First-principles data

Nd3Rh4Sn13 [Pm-3n] by r2SCAN meta-GGA → DOS(E_F) (with SOC) 0.31 per eV per atom